crystal; symmetry; case; method; computed smallest valence-to-conduction band gap at the same k-point [eV]; strain energy [meV per atom]; average in-plane stress (tensile positive) [GPa]
monoclinic NaTaI6; C2/m, #12; +1% (010) biaxial strain; HSE06+D3; 1.831; 0.481; 0.208